## ordered Cs<sub>0.5</sub>Rb<sub>0.5</sub>Au (Amm2, orthorhombic)
DFT-r2SCAN results
cell volume V (8 atoms): 305.6 Å³

## zirconium tin oxide (Zr<sub>3</sub>SnO<sub>8</sub>) (I-42m, tetragonal)
MS-PBEl results
unit cell volume (Z = 2): 278.9 Å³
volume per atom: 11.62 Å³

## Al (Fm-3m, cubic)
MACE-MPA-0 (machine-learned potential) results
cell volume V: 65.88 Å³
number of atoms in the cell: 4

## intermetallic ScCuAl<sub>4</sub> (I4/mmm, tetragonal)
DFT-r2SCAN results
conventional cell volume (48 atoms): 754.6 Å³

## intermetallic Mg<sub>2</sub>Mn<sub>3</sub>Al (P6<sub>3</sub>/mmc, hexagonal)
DFT-r2SCAN results
cell volume V (12 atoms): 207.0 Å³

## hafnium zirconium titanium oxide (Hf<sub>2</sub>Zr<sub>2</sub>TiO<sub>10</sub>) (R3m, rhombohedral)
MACE-MPA-0 (machine-learned potential) results
unit cell volume (hexagonal axes): 486.6 Å³
number of formula units Z: 3
volume per atom: 10.81 Å³

## fluorite-type NiSi<sub>2</sub>
DFT-r2SCAN results
unit cell volume (Z = 4): 156.1 Å³

## Mg<sub>5</sub>CBi<sub>2</sub> (C2/m, monoclinic)
r2SCAN+rVV10 results
cell volume (Z = 4): 679.4 Å³

## strontium magnesium titanium oxide (SrMgTiO<sub>4</sub>) (P2<sub>1</sub>/m, monoclinic)
DFT-r2SCAN results
cell volume V: 361.5 Å³
number of atoms in the cell: 28

## cesium niobium sulfide (CsNbS<sub>3</sub>) (P2<sub>1</sub>/m, monoclinic)
r2SCAN+rVV10 results
volume of the unit cell (Z = 2): 287.9 Å³

## ordered Ba<sub>1.5</sub>Sr<sub>0.5</sub>OI<sub>2</sub> (Cm, monoclinic)
MACE-MPA-0 (machine-learned potential) results
cell volume V (20 atoms): 723.9 Å³

## palladium gold boride (Pd<sub>4</sub>AuB) (C2/c, monoclinic)
DFT-r2SCAN results
unit-cell volume (24 atoms): 342.5 Å³
volume per atom: 14.27 Å³

## C<sub>6</sub>O<sub>2</sub>Cl<sub>6</sub> (P-1, triclinic)
r2SCAN+D4 results
volume of the unit cell: 261.0 Å³
number of atoms in the cell: 14

## Al<sub>2</sub>PBi (R3m, rhombohedral)
PET-OMAD-S (machine-learned potential) results
cell volume V (hexagonal axes): 306.3 Å³
number of formula units Z: 3

## tin telluride (SnTe<sub>2</sub>) (P6<sub>3</sub>/mmc, hexagonal)
r2SCAN+rVV10 results
conventional cell volume: 186.2 Å³
number of formula units Z: 2

## lithium copper telluride (LiCuTe) (F-43m, cubic)
r2SCAN+rVV10 results
unit cell volume: 223.7 Å³
number of formula units Z: 4

## yttrium vanadium zinc nitride (Y<sub>2</sub>V<sub>4</sub>Zn<sub>3</sub>N<sub>3</sub>) (C2/c, monoclinic)
DFT-r2SCAN results
conventional cell volume: 648.5 Å³
number of atoms in the cell: 48
volume per atom: 13.51 Å³

## lead strontium hafnium oxide (Pb<sub>2</sub>SrHf<sub>2</sub>O<sub>7</sub>) (I4/mmm, tetragonal)
DFT-PBEsol results
unit-cell volume: 351.6 Å³
number of formula units Z: 2

## potassium strontium bromide (K<sub>2</sub>SrBr<sub>4</sub>) (Pbam, orthorhombic)
DFT-r2SCAN results
cell volume (Z = 2): 514.5 Å³

## magnesium carbide (Mg<sub>2</sub>C<sub>3</sub>) (C2/m, monoclinic)
PET-MAD-S 1.6 (machine-learned potential) results
volume of the conventional unit cell (10 atoms): 109.0 Å³

## rubidium sodium vanadium oxide (Rb<sub>3</sub>NaV<sub>2</sub>O<sub>7</sub>) (C2/m, monoclinic)
DFT-r2SCAN results
cell volume (Z = 2): 454.5 Å³
volume per atom: 17.48 Å³

## potassium indium oxide (KInO<sub>2</sub>) (P6<sub>3</sub>/mmc, hexagonal)
DFT (LDA) results
unit cell volume (Z = 2): 110.0 Å³
volume per atom: 13.75 Å³

## Hf<sub>4</sub>BN<sub>3</sub> (Pm-3m, cubic)
DFT-r2SCAN results
unit-cell volume (8 atoms): 96.80 Å³
volume per atom: 12.10 Å³

## manganese zinc mercury antimonide (Mn<sub>2</sub>ZnHgSb<sub>4</sub>) (P-3m1, trigonal)
DFT-PBEsol results
remark: not the ground state
unit cell volume: 342.1 Å³
number of formula units Z: 2

## La2HfRh4Si3 (P-4m2)
DFT-r2SCAN results
volume of the unit cell: 184.3 Å³
number of formula units Z: 1

## alpha-PbO2-type GeO<sub>2</sub>
r2SCAN+D3(BJ)-ATM results
volume of the unit cell: 109.0 Å³
number of formula units Z: 4

## AlCdSbSe (R3m, rhombohedral)
vdW-DF-cx results
unit cell volume (hexagonal axes, Z = 3): 350.4 Å³
volume per atom: 29.20 Å³

## half-Heusler PtScSb (F-43m, cubic)
HSE06+D3 results
unit-cell volume: 242.9 Å³
number of atoms in the cell: 12

## Pd4In (I4/m)
DFT-r2SCAN results
volume of the conventional unit cell (10 atoms): 157.4 Å³

## rubidium sodium gold bromide (RbNaAuBr<sub>4</sub>) (Pmmm, orthorhombic)
MACE-MPA-0 (machine-learned potential) results
unit cell volume: 251.9 Å³
number of atoms in the cell: 7
volume per atom: 35.99 Å³

## TlNa<sub>2</sub>PSe<sub>4</sub> (I-42m, tetragonal)
DFT-HSE06 results
cell volume: 460.5 Å³
number of formula units Z: 2
volume per atom: 28.78 Å³

## 4H-Ag (P6<sub>3</sub>/mmc, hexagonal)
DFT (LDA) results
conventional cell volume: 64.15 Å³
number of atoms in the cell: 4